amorphous zinc magnesium indium gallium oxide (Zn0.31Mg0.3In0.29Ga0.1O1.195) was studied in r²SCAN+rVV10 (remark: a learned potential made the glass), where its harmonic heat capacity (100 K) equals 0.206 J/(g K), its harmonic heat capacity (150 K) equals 0.310 J/(g K), its harmonic heat capacity (200 K) equals 0.391 J/(g K), its harmonic heat capacity (250 K) equals 0.450 J/(g K), its harmonic heat capacity (300 K) equals 0.491 J/(g K) and its harmonic heat capacity (400 K) equals 0.543 J/(g K).
Within rVV10, an isolated sheet of monoclinic WV3Se8 (Cm, no. 8) (1-layer-thick film) is found to have a cleavage energy of 0.47 J/m2.
monoclinic CuRhAsO6 (Cc, no. 9) was studied in r²SCAN+U, where its energy above hull equals 106 meV/atom and its density equals 6.04 g/cm³.
Within HSE06 hybrid DFT, the niobium 3d5/2 core state in trigonal LaNb7O19 (P321, no. 150) is found to have a binding energy from the valence band top of 203.43 eV.
Within r2SCAN meta-GGA, a dilute Au solute in A15 V3Si (Pm-3n) (remark: it replaces Si; with a chemical potential of -1.87 eV for the replaced atom) is found to have a heat of solution from its element of -0.40 eV.
Within r²SCAN+rVV10 with HSE06 band edges, substitutional magnesium on the yttrium site in orthorhombic YGaS3 (Ama2, no. 40) is found to have an emission width at 300 K (electron capture at charge 0) of 0.46 eV.
tetragonal ZnNiMnO4 (P4122, no. 91) was studied in r²SCAN+U and HSE06, where its electronic permittivity equals 5.16, its ionic permittivity equals 5.77, its refractive index equals 2.27, its birefringence equals 0.018, its reflectance below the gap equals 0.151 and its electronic polarisability equals 9.84 Å³ per formula unit.
Within r2SCAN meta-GGA, the (110) chalcopyrite magnesium silicon diphosphide surface is found to have a surface energy of 0.90 J/m2.
triclinic C10H14N2O4S (P-1, no. 2) was studied in r²SCAN+rVV10 shifted to the HSE06 gap, where its refractive index at 589 nm (at 47° from c) equals 1.50, its refractive index at 589 nm (at 42° from b) equals 1.78 and its refractive index at 589 nm (at 29° from a) equals 1.91.
Within r2SCAN meta-GGA, spinel CdRh2O4 is found to have a mean on site force constant (Cd) of 143 N/m, a mean on site force constant (Rh) of 499 N/m and a mean on site force constant (O) of 240 N/m.
Interstitial hydrogen in olivine-type Mg2SiSe4 (at the chemical potential limit most favorable to the defect) was studied in r²SCAN with HSE06 band edges, where its formation energy with Fermi level at valence band top (charge +1) equals 0.27 eV, its formation energy with Fermi level at valence band top (charge 0) equals 2.48 eV, its formation energy with Fermi level at valence band top (charge -1) equals 3.52 eV, its formation energy with Fermi level at valence band top (charge -2) equals 7.04 eV and its formation energy with Fermi level at valence band top (charge -3) equals 10.04 eV.
Within r2SCAN meta-GGA, tetragonal Mg6CdZnO8 (P4/mmm, no. 123) is found to have a density of 4.69 g/cm³, an energy above competing phases of 79 meV/atom and a cohesive energy of 4.73 eV/atom.
Within r²SCAN+rVV10, monoclinic MgIn5Te8 (C2, no. 5) is found to have a states at the Fermi level of 0.28 per eV per atom.
SrPbGeO4 (P212121) was studied in r2SCAN meta-GGA (remark: signs depend on the cell's orientation), where its piezoelectric stress coefficient (e14) equals 0.24 C/m², its piezoelectric stress coefficient (e25) equals 0.11 C/m² and its piezoelectric stress coefficient (e36) equals 0.37 C/m².
Cu2Al2Te3S (C2) was studied in PET-OMat-S (machine-learned potential), where its lowest optical phonon at the zone centre (negative if imaginary) equals 55.43 cm⁻¹.
Within r2SCAN meta-GGA, Ac3Os2O10 (C2/m) is found to have a plasma frequency of 0.59 eV, a rms Fermi velocity of 0.91 ×10⁵ m/s, a resistivity times mean free path of 137 ×10⁻¹⁶ Ω m², a lowest plasma frequency of 0.29 eV, a highest plasma frequency of 0.78 eV and a resistivity times mean free path along best axis of 80.5 ×10⁻¹⁶ Ω m².
monoclinic Rb3BaPu2O9 (Cm, no. 8) was studied in r²SCAN+U, where its electrons per atom (filled shells, Rb 4p) equals 5.9, its band centre from the valence band top (filled shells, Rb 4p) equals -9.84 eV, its electrons per atom (filled shells, Ba 5p) equals 5.9, its band centre from the valence band top (filled shells, Ba 5p) equals -10.85 eV, its electrons per atom (filled shells, Pu 6d) equals 1.7 and its band centre from the valence band top (filled shells, Pu 6d) equals -3.60 eV.
Within r²SCAN + SOC, C18H16F4N2 (P-1) is found to have a valence spin splitting of 0.00 meV, a valence spin splitting coefficient α of 0.00 eV Å, a conduction spin splitting of 0.00 meV and a conduction spin splitting coefficient α of 0.00 eV Å.
Within r²SCAN+rVV10, Fm-3m NaCl(110)/Pnnm InS(100) is found to have a work of separation of 0.20 J/m², a shortest distance across of 2.81 Å and an interface dipole of -1.13 eV.
monoclinic C2H3AgN6O2 (P21/c, no. 14) was studied in r²SCAN+rVV10, where its exfoliation energy equals 26.5 meV/Å², its exfoliation energy equals 25 meV/atom, its layer ionisation energy equals 4.21 eV, its layer electron affinity equals 1.55 eV and its layer thickness between outermost nuclei equals 10.95 Å.
Within HSE12s, monoclinic zirconium triselenide (ZrSe3) (P21/m, no. 11) (+1.6% [001] uniaxial strain) is found to have a computed smallest direct gap of 1.334 eV.
Within HSE06 + SOC, electron transport in monoclinic lithium aluminium chloride (LiAlCl4) (P21/c, no. 14) is found to have a Seebeck coefficient at 600 K (doping 1e+18 per cm³) of -488 μV/K, a Seebeck coefficient at 600 K (doping 1e+19 per cm³) of -293 μV/K and a Seebeck coefficient at 600 K (doping 1e+20 per cm³) of -121 μV/K.
monoclinic Ra2Cu2NpSe5 (C2/m, no. 12) was studied in r²SCAN+rVV10, where its distance to the next valence band of its spin equals 0.03 eV.
Ca3LaCr2Ti2O12 (P1) was studied in r²SCAN+U, where its hole mass (at 9° from [1−10]) equals 1.1 m_e and its hole mass (at 9° from c) equals 1.6 m_e.